Simulation summary

According to r2SCAN, Li2BiSbO6 in Pnn2 has a unit-cell volume (20 atoms) of 230.4 Å³.